formula & symmetry & theory & result \\
\hline
LaZnSnH (lanthanum zinc tin hydride) & P4/nmm, No. 129 & r2SCAN & ε″ (interband, 0.5 eV) 26; ε″ (interband, 0.75 eV) 24; ε″ (interband, 1 eV) 29; ε″ (interband, 1.25 eV) 20; ε″ (interband, 1.5 eV) 23; ε″ (interband, 2 eV) 21 \\
Sr2Ca6P (strontium calcium phosphide) & Fm-3m, No. 225 & r2SCAN & ε″ (interband, 0.5 eV) 44; ε″ (interband, 0.75 eV) 58; ε″ (interband, 1 eV) 18; ε″ (interband, 1.25 eV) 10; ε″ (interband, 1.5 eV) 8.0; ε″ (interband, 2 eV) 5.8 \\
intermetallic Ta2Nb & P-3m1, No. 164 & r2SCAN & ε″ (interband, 3 eV) 17; ε″ (interband, 5 eV) 17 \\